DFT results

Compound & Space group & Method & Result \\
\hline
Y₆Ni₁₆Si₇ & Fm3̄m & PBEsol+DMFT at 600 K with a fixed double counting & magnetic ions' share of the states at the poorer edge of the gap by DMFT, taken as 0 if there is no gap or a wide band sets it 0.0 % \\
Lu₂PtCO₂ & Immm & r²SCAN+rVV10 & energy of formation -2.3 eV/atom \\